Simulation summary

According to r²SCAN, ordered In0.4Al0.6N (Cmc21, No. 36) has a cell volume per atom of 12.2 A^3/atom.
According to r²SCAN, Ti8CrBi2 (Immm, No. 71) has a ħω_p of 1.77 eV, a root-mean-square Fermi velocity of 1.86 ×10⁵ m/s, a ρ_0λ product of 32.1 ×10⁻¹⁶ Ω m², a lowest plasma frequency ω_p of 1.53 eV, a maximum Drude plasma frequency of 2.13 eV and a ρ × λ (best axis) of 24.6 ×10⁻¹⁶ Ω m².
At the r²SCAN level, BiNiSe (P213, No. 198) shows a DOS at the Fermi level (SOC included) of 0.53 per eV per atom.
At the r²SCAN level, Sr2HgF8 (Immm, No. 71) shows a ΔH_f of -2.76 eV per atom.
At the r²SCAN level, YIrPdGe2 (I-4m2, No. 119) shows an Y 4d PDOS at E_F (states/eV/Y atom) of 0.51, an Ir 5d PDOS at E_F (states/eV/Ir atom) of 0.76, a Pd 4d PDOS at E_F (states/eV/Pd atom) of 0.42, a Ge 4s PDOS at E_F (states/eV/Ge atom) of 0.027 and a Ge 4p PDOS at E_F (states/eV/Ge atom) of 0.26.
According to PBEsol, Lu2Pd3ZnSi4 (P-4m2, No. 115) has a cell volume per atom of 16.3 A^3/atom.
According to r2SCAN+rVV10 with HSE06 band edges, Ge vacancy in GeAsSe (C2/m) (in the growth that favours it most) has a formation energy ΔE_f with the Fermi level at the center of the bandgap of 1.73 eV.
At the r²SCAN level, Sm3Si6N11 (P4bm, No. 100) shows a bulk/shear modulus ratio of 1.49, a longitudinal wave velocity of 7.56 km/s, a transverse speed of sound of 4.50 km/s, an average acoustic velocity of 4.98 km/s, a Debye characteristic temperature of 645 K and a minimal lattice thermal conductivity (k_min) of 1.7 W/(m·K).
According to r2SCAN+rVV10, CsGdHgSe3 (Cmcm, No. 63) has a Gd quadrupolar coupling constant C_Q (absolute value) of 220 MHz and a highest ν_NQR(Gd) of 111 MHz.
At the HSE06 level, NaHfS2 (R-3m, No. 166) shows a cell volume per atom of 19.4 A^3/atom.
As measured, Mo3Si (Pm-3n) has a Young's modulus of 295 GPa (A15) and a C11 of 505 GPa (single crystal, nanoindentation). According to BLYP, Cr3Si-type Mo3Si has an orientation-averaged shear modulus G of 104 GPa, an aggregate Young's modulus of 269 GPa, an isotropic Poisson's ratio of 0.297, an elastic modulus C11 of 398 GPa, an elastic modulus C12 of 132 GPa and an elastic modulus C13 of 132 GPa.
At the r²SCAN level, wurtzite MgTe (-2% uniaxial strain along [11-20]) shows a frequency of the lowest Γ-point optical mode (negative values denote imaginary frequencies) of 40.19 cm⁻¹, an average high-frequency dielectric constant of 4.959 and a long-wavelength index of refraction (isotropic average) of 2.227.
According to r2SCAN+rVV10, C20H23N3O7 (P1, No. 1) has a theoretical band gap of 2.17 eV.
At the r²SCAN level, Y4Mg3Rh (P4/mmm, No. 123) shows a ⟨q_Bader⟩(Y) of 1.15 e, a ⟨q_Bader⟩(Mg) of -0.74 e and a ⟨q_Bader⟩(Rh) of -2.37 e.
According to PET-OMat-S (machine-learned potential), ZrW2MoSi4 (C2/m, No. 12) has a cell volume per atom of 15.7 A^3/atom.
At the r2SCAN+rVV10 level, Y8As3Te4Se (R-3m) shows a (ρλ)_max (worst transport axis) of 42.8 ×10⁻¹⁶ Ω m².